* Sr2Mg3O5 (C2/m): DFT (r2SCAN) formation energy from the elements -2.9 eV atom⁻¹
* CoRuZnGe (F-43m): DFT (r2SCAN) formation energy from the elements -0.1 eV atom⁻¹
* SbSBr (Pnma): BEEF-vdW formation energy from the elements -0.5 eV atom⁻¹
* NaLi2Nb3Rh3In3 (Imm2): SevenNet-l3i5 (machine-learned potential) formation energy from the elements -0.2 eV atom⁻¹